DFT results

With r²SCAN+rVV10, we obtain for InSbTe3 (space group R-3m) a unit-cell volume (hexagonal axes) of 967.5 Å³ and a number of atoms in the cell of 30.